Ta3W4 [I4/mmm] was studied in DFT-r2SCAN, where its Fermi-level DOS projected onto Ta 5d orbitals (per eV per Ta atom) equals 0.50 and its Fermi-level DOS projected onto W 5d orbitals (per eV per W atom) equals 0.33.